Calculations on Fm-3m Ag (100) on a P43212 SiO2 (100) substrate, fit 4 with r2SCAN+rVV10 yield a shortest distance across of 2.15 Å.
With r2SCAN+rVV10, we obtain for P63/mmc Ti2AlN (0001) on an I4/mmm Dy2O2Te (103) substrate a shortest distance across of 2.11 Å and an interface dipole of 2.00 eV.
With r2SCAN+rVV10, we obtain for P63/mmc Hf2S (10-12) on a P2/c ScTaO4 (11-1) substrate a shortest distance across of 2.08 Å and an interface dipole of 0.34 eV.
Calculations on I-42d MgGeP2 (001) on a F-43m BeTe (100) substrate, fit 2 with r2SCAN+rVV10 yield a shortest distance across of 2.15 Å.
Calculations on P4/mmm TiAl (001) on a Pnnm FeSe2 (101) substrate with r2SCAN+rVV10 yield a shortest distance across of 2.39 Å and an interface dipole of 0.0860 eV.
With r2SCAN+rVV10, we obtain for P63/mmc Ru(0001) on I-42d CdSnP2(110) a shortest distance across of 2.26 Å and an interface dipole of 0.53 eV.
With r2SCAN+rVV10, we obtain for F-43m ZnSe (110) on a R3c BiFeO3 (11-20) substrate a shortest distance across of 1.96 Å.
Calculations on Fd-3m Bi2Ru2O7 (110) on a P42/mnm GeO2 (100) substrate with r2SCAN+rVV10 yield a shortest distance across of 1.85 Å and an interface dipole of -2.20 eV.
With r2SCAN+rVV10, we obtain for Pm-3m HoTl (110) on an I-4 ZnAl2Se4 (100) substrate a shortest distance across of 2.71 Å and an interface dipole of -1.49 eV.
Calculations on R-3m PtCoO2(0001) on Pca21 HfO2(210) with r2SCAN+rVV10 yield a shortest distance across of 1.98 Å and an interface dipole of 0.840 eV.
Calculations on Pm-3m Sc3InN (110) on a P31c Si3N4 (10-10) substrate with r2SCAN+rVV10 yield a shortest distance across of 1.99 Å and an interface dipole of -1.17 eV.
Calculations on P42/mnm TaO2 (100) on an I-42d CuGaSe2 (103) substrate with r2SCAN+rVV10 yield a shortest distance across of 1.94 Å and an interface dipole of -0.356 eV.